Simulation summary

Compound & Space group & Method & Remark & Formation energy [eV per atom] \\
\hline
monoclinic SnTl$_2$S$_3$ & C2/m & DFT-r2SCAN & - & -0.5 \\
RbCoSbF6 & No. 143 & r2SCAN+U & - & -2.5 \\
tetragonal Sn$_2$AgMgSr & I$\bar{4}$m2 & DFT-PBEsol & - & -0.5 \\
tetragonal In$_2$Cd$_2$AuRu & P4/mmm & DFT-r2SCAN & - & 0.0 \\
Hf3O4 & P2/m & DFT-r2SCAN & - & -3.2 \\
hexagonal SnZnNd & P6$_3$/mmc & DFT-r2SCAN & - & -0.7 \\
C6H20N4Si & P-1 & r2SCAN+rVV10 & - & -0.2 \\
tetragonal RuIr$_5$Ta$_2$Ge$_4$ & I4/mmm & DFT-r2SCAN & - & -0.3 \\
monoclinic ZrPa$_2$Li$_3$Se$_6$ & C2/m & DFT-r2SCAN & - & -1.5 \\
Sc5Mg4Au & P4/mmm & DFT-r2SCAN & - & -0.2 \\
rhombohedral Fe$_3$CrSb$_2$P$_6$O$_{24}$ & R3 & r2SCAN+U & - & -2.2 \\
monoclinic UCeLi$_2$S$_4$ & P2/m & DFT-r2SCAN & - & -1.9 \\
Cu3Si2GeP6 & C2 & DFT-HSE06 & doubtful: it includes the strain energy of another functional's geometry & -0.1 \\
orthorhombic GaIr$_3$Y$_3$ & Cmcm & DFT-r2SCAN & - & -0.9 \\
B2 CuSc & Pm$\bar{3}$m & r2SCAN0 & - & -0.2 \\
trigonal VNb$_3$P$_4$ & P3m1 & DFT-PBEsol & - & -0.8 \\
tetragonal BiNiRhSrSb & P4/nmm & PET-OMat-S (machine-learned potential) & - & -0.5 \\
trigonal Ba$_6$N$_3$HCl$_2$ & P$\bar{3}$m1 & r2SCAN+rVV10 & - & -1.3 \\
Tm2GeTe4 & Fd-3m & r2SCAN+rVV10 & - & -1.1 \\
trigonal Gd$_2$PCl$_2$ & P$\bar{3}$m1 & r2SCAN+rVV10 & - & -2.3 \\
tetragonal PdIrCa$_2$N & P4/mmm & DFT-r2SCAN & - & -0.7 \\
tetragonal CaCs$_2$Cl$_2$I$_2$ & I4/mmm & PET-OMat-S (machine-learned potential) & - & -2.1 \\
tetragonal Ir$_2$NbTaCa & I$\bar{4}$m2 & DFT-r2SCAN & - & -0.6 \\
rhombohedral In$_4$Al$_3$P$_4$Bi$_3$ & R3m & DFT-r2SCAN & - & -0.2 \\